1. tetragonal YRu4Si2 [P42/mnm]: r2SCAN hull distance 53 meV per atom, atomization energy per atom 6.16 eV atom⁻¹, total DOS at the Fermi energy 0.76 per eV per atom, γ_bare 12.60 mJ/(mol K²), density 8.51 g/cc
2. CaLaP [I4/mmm]: r²SCAN+rVV10 hull distance 100 meV per atom, atomization energy per atom 4.44 eV atom⁻¹, total DOS at the Fermi energy 0.71 per eV per atom, γ_bare 5.01 mJ/(mol K²), density 4.44 g/cc